Crystal & Method & Remark & Result \\
\hline
MgAu(111) (Pm$\bar{3}$m)/BaNb$_2$O$_6$(021) (C222$_1$) & r²SCAN+rVV10 & this method failed a lab check: work of separation & ideal work of separation (W$_{sep}$) 0.86 J m⁻² \\
Au(111) (Fm$\bar{3}$m)/KNO$_3$(11$\bar{2}$0) (R3m) & r²SCAN+rVV10 & this method failed a lab check: work of separation & ideal work of separation (W$_{sep}$) 0.323 J m⁻² \\
F-43m GaAs(110) on Cmm2 V2MoO8(010) & r²SCAN+rVV10 & - & ideal work of separation (W$_{sep}$) 0.95 J m⁻²; shortest nearest-neighbor distance across the interface 1.82 Å \\
ZrSi(001) (Cmcm)/Pt$_2$Si(101) (I4/mmm) & r²SCAN+rVV10 & - & ideal work of separation (W$_{sep}$) 3.26 J m⁻²; shortest nearest-neighbor distance across the interface 2.32 Å; work function of ZrSi minus that of Pt$_2$Si -1.39 eV \\
RhTe(10$\bar{1}$0) (P6$_3$/mmc)/KMgF$_3$(110) (Pm$\bar{3}$m) & r²SCAN+rVV10 & this method failed a lab check: work of separation & ideal work of separation (W$_{sep}$) 0.37 J m⁻² \\
R-3 Y6WO12(01-12) on R-3m AgInO2(01-12) & r²SCAN+rVV10 & - & ideal work of separation (W$_{sep}$) 1.19 J m⁻²; shortest nearest-neighbor distance across the interface 2.20 Å; interface dipole Δ 0.000461 eV \\
ZnSiN$_2$(010) (Pna2$_1$)/HfO$_2$(001) (P4$_2$/nmc) & r²SCAN+rVV10 & - & ideal work of separation (W$_{sep}$) 3.24 J m⁻²; shortest nearest-neighbor distance across the interface 1.65 Å; interface dipole Δ -0.252 eV \\
Ti-terminated Ti$_2$SC(0001) (211 MAX type)–V(110) interface & r²SCAN+rVV10 & - & separation work 4.33 J m⁻²; metal–substrate work of adhesion W$_a$ (not exceeding 2σ_metal) 4.33 J m⁻²; contact angle θ 61 deg; interface distance d$_{int}$ 2.41 Å \\
P63/mmc InGaO3(11-20) on I4/m Ba2CaWO6(001) & r²SCAN+rVV10 & - & ideal work of separation (W$_{sep}$) 2.04 J m⁻²; shortest nearest-neighbor distance across the interface 1.90 Å; interface dipole Δ 2.63 eV \\
P-6m2 WN(10-10) on P63mc InN(10-10) & r²SCAN+rVV10 & this method failed a lab check: work of separation & ideal work of separation (W$_{sep}$) 2.04 J m⁻² \\
Sc$_2$C(0001) (P$\bar{3}$m1)/GeTe(11$\bar{2}$0) (R3m) & r²SCAN+rVV10 & this method failed a lab check: work of separation & ideal work of separation (W$_{sep}$) 2.33 J m⁻² \\
MgS(100) (Fm$\bar{3}$m)/CaMg$_2$N$_2$(0001) (P$\bar{3}$m1) & r²SCAN+rVV10 & - & ideal work of separation (W$_{sep}$) 0.514 J m⁻²; shortest nearest-neighbor distance across the interface 2.13 Å; interface dipole Δ 0.538 eV \\
AgInS$_2$(101) (I$\bar{4}$2d)/InP(110) (F$\bar{4}$3m) & r²SCAN+rVV10 & - & ideal work of separation (W$_{sep}$) 0.797 J m⁻²; shortest nearest-neighbor distance across the interface 2.14 Å; interface dipole Δ 0.519 eV \\
Zr-terminated ZrB$_2$(0001) (aluminium diboride type)–Ca(111) interface & r²SCAN+rVV10 & - & separation work 2.09 J m⁻²; metal–substrate work of adhesion W$_a$ (not exceeding 2σ_metal) 1.12 J m⁻²; contact angle θ 0 deg \\
Mo$_2$C(010) (Pbcn)/Pd$_5$B$_2$(11$\bar{1}$) (C2/c) & r²SCAN+rVV10 & - & ideal work of separation (W$_{sep}$) 3.73 J m⁻²; shortest nearest-neighbor distance across the interface 1.56 Å; work function of Mo$_2$C minus that of Pd$_5$B$_2$ -0.41 eV \\
Ca$_3$SnO(110) (Pm$\bar{3}$m)/Rb$_2$S(111) (Fm$\bar{3}$m) & r²SCAN+rVV10 & - & ideal work of separation (W$_{sep}$) 0.63 J m⁻²; shortest nearest-neighbor distance across the interface 2.71 Å; interface dipole Δ 1.48 eV \\